DFT results

LaYBiO2 in I4mm by DFT-r2SCAN → E_hull 20 meV per atom, cohesion energy 6.12 eV atom⁻¹, N(E_F) 0.14 per eV per atom, unrenormalised electronic heat capacity coefficient 1.65 mJ/(mol K²), ρ 7.11 g/cm³, formation energy with SOC -2.921 eV atom⁻¹
CaMnB4 in Pbam by DFT-r2SCAN → E_hull 10 meV per atom, cohesion energy 5.45 eV atom⁻¹, N(E_F) 0.14 per eV per atom, unrenormalised electronic heat capacity coefficient 1.98 mJ/(mol K²), ρ 3.96 g/cm³
HfSiS in P4/nmm by DFT-r2SCAN → E_hull 0.0 meV per atom, cohesion energy 5.92 eV atom⁻¹, N(E_F) 0.12 per eV per atom, unrenormalised electronic heat capacity coefficient 0.84 mJ/(mol K²), ρ 7.94 g/cm³, formation energy with SOC -1.258 eV atom⁻¹
ScCs2Te3 in Cmcm by r2SCAN+rVV10 → E_hull 44 meV per atom, cohesion energy 3.53 eV atom⁻¹, N(E_F) 0.09 per eV per atom, unrenormalised electronic heat capacity coefficient 1.32 mJ/(mol K²), ρ 4.48 g/cm³, formation energy with SOC -1.309 eV atom⁻¹
MnFeCo2 in Imm2 by DFT-r2SCAN → E_hull 77 meV per atom, cohesion energy 4.48 eV atom⁻¹, N(E_F) 0.39 per eV per atom, unrenormalised electronic heat capacity coefficient 3.68 mJ/(mol K²), ρ 8.06 g/cm³
Ta3CrB8 in P6/mmm by DFT-r2SCAN → E_hull 48 meV per atom, cohesion energy 7.03 eV atom⁻¹, N(E_F) 0.22 per eV per atom, unrenormalised electronic heat capacity coefficient 6.4 mJ/(mol K²), ρ 10.66 g/cm³, formation energy with SOC -0.615 eV atom⁻¹
SnZr5Ge2 in I4/mcm by DFT-r2SCAN → E_hull 27 meV per atom, cohesion energy 5.70 eV atom⁻¹, N(E_F) 0.88 per eV per atom, unrenormalised electronic heat capacity coefficient 16.56 mJ/(mol K²), ρ 7.20 g/cm³, formation energy with SOC -0.769 eV atom⁻¹
AgCa2Si in P2_1/m by DFT-r2SCAN → E_hull 60 meV per atom, cohesion energy 3.33 eV atom⁻¹, N(E_F) 0.59 per eV per atom, unrenormalised electronic heat capacity coefficient 5.56 mJ/(mol K²), ρ 3.51 g/cm³
B2 CdTm by DFT-r2SCAN → E_hull 0.0 meV per atom, N(E_F) 0.67 per eV per atom, unrenormalised electronic heat capacity coefficient 3.18 mJ/(mol K²), ρ 9.47 g/cm³
Hg3SeS2 in Cc by r2SCAN+rVV10 → E_hull 38 meV per atom, cohesion energy 2.05 eV atom⁻¹, N(E_F) 0.005 per eV per atom, unrenormalised electronic heat capacity coefficient 0.072 mJ/(mol K²), ρ 7.73 g/cm³, formation energy with SOC -0.219 eV atom⁻¹
Al16Co3Sc4 in P4/mmm by DFT-r2SCAN → E_hull 32 meV per atom, cohesion energy 4.29 eV atom⁻¹, N(E_F) 0.24 per eV per atom, unrenormalised electronic heat capacity coefficient 13.1 mJ/(mol K²), ρ 3.52 g/cm³
As2Te5 in C2/m by r2SCAN+rVV10 → E_hull 46 meV per atom, cohesion energy 2.62 eV atom⁻¹, N(E_F) 0.04 per eV per atom, unrenormalised electronic heat capacity coefficient 0.70 mJ/(mol K²), ρ 6.00 g/cm³, formation energy with SOC 0.041 eV atom⁻¹
NiTe2Br in R-3m by DFT-r2SCAN → E_hull 61 meV per atom, cohesion energy 2.92 eV atom⁻¹, N(E_F) 0.39 per eV per atom, unrenormalised electronic heat capacity coefficient 3.72 mJ/(mol K²), ρ 6.75 g/cm³, formation energy with SOC -0.289 eV atom⁻¹
BaMg2PtAg in I4mm by DFT-r2SCAN → E_hull 45 meV per atom, cohesion energy 3.32 eV atom⁻¹, N(E_F) 0.44 per eV per atom, unrenormalised electronic heat capacity coefficient 5.20 mJ/(mol K²), ρ 6.62 g/cm³, formation energy with SOC -0.499 eV atom⁻¹
Ag3RhY4 in P4/mmm by DFT-r2SCAN → E_hull 9 meV per atom, cohesion energy 4.27 eV atom⁻¹, N(E_F) 0.65 per eV per atom, unrenormalised electronic heat capacity coefficient 12.24 mJ/(mol K²), ρ 7.12 g/cm³
La4Zn2Ga in R-3m by DFT-r2SCAN → E_hull 97 meV per atom, cohesion energy 3.38 eV atom⁻¹, N(E_F) 0.89 per eV per atom, unrenormalised electronic heat capacity coefficient 14.63 mJ/(mol K²), ρ 6.20 g/cm³